Calculated properties

Task: estimate the GGA-PBEsol result for WMoSe6 (space group P4mm) (remark: doubtful: it relaxed to a cell whose proportions differ from the given one's by over 8%).
Answer: cell volume (8 atoms) 263.8 Å³

Q: What does r²SCAN give for orthorhombic Np₂NaF₉ (space group Pnma)?
A: The cell volume is 664.8 Å³ and the number of atoms in the cell is 48.

Task: estimate the GGA-PBEsol result for Tl2Cu2STe (space group Amm2).
Answer: cell volume (12 atoms) 308.1 Å³

Task: estimate the GGA-PBEsol result for trigonal Zn₂MgO₃ (space group P3m1).
Answer: cell volume 142.4 Å³ and number of atoms in the cell 12

Q: What does r²SCAN give for tetragonal MgNaAs (space group P4/nmm)?
A: The cell volume is 136.6 Å³, the number of atoms in the cell is 6 and the volume per atom is 22.76 Å³.

Task: estimate the HSE result for Cr2P (space group Fm-3m) (remark: doubtful).
Answer: cell volume (Z = 4) 181.6 Å³

Q: What does rVV10 give for triclinic C₁₈H₁₂AuS₁₂ (space group P-1)?
A: The cell volume is 552.1 Å³ and the number of atoms in the cell is 43.

Q: What does DFT-LDA give for orthorhombic Sn₅GeSi₄ (space group Imm2)?
A: The cell volume is 520.5 Å³ and the number of formula units Z is 2.

Task: estimate the DFT-LDA result for trigonal Al₂InN₃ (space group P3m1).
Answer: cell volume (Z = 1) 70.31 Å³ and volume per atom 11.72 Å³

Task: estimate the BEEF-vdW result for AgZr6Al (space group P4/mmm).
Answer: cell volume 170.8 Å³ and number of atoms in the cell 8

Task: estimate the PET-MAD-S 1.6 (machine-learned potential) result for rhombohedral Ca₃GeN₃ (space group R-3).
Answer: cell volume (hexagonal axes, Z = 6) 674.1 Å³

Q: What does r²SCAN give for BaGeSi3O9 (space group P-6c2)?
A: The cell volume (Z = 2) is 360.9 Å³.

Q: What does r2SCAN+rVV10 give for rhombohedral HgSe (mercury(II) selenide) (space group R-3)?
A: The cell volume (hexagonal axes, 36 atoms) is 1180 Å³ and the volume per atom is 32.79 Å³.

Q: What does r²SCAN give for monoclinic Nb₉Zr₂ (space group C2/m)?
A: The cell volume is 414.4 Å³ and the number of atoms in the cell is 22.

Q: What does MACE-MPA-0 (machine-learned potential) give for tetragonal Zr₂TiHfBa₄O₁₂ (space group I4/mmm)?
A: The cell volume is 588.4 Å³ and the number of formula units Z is 2.

Task: estimate the PBE0 result for monoclinic CoBa₂O₄ (space group P2₁/c).
Answer: cell volume (Z = 4) 476.8 Å³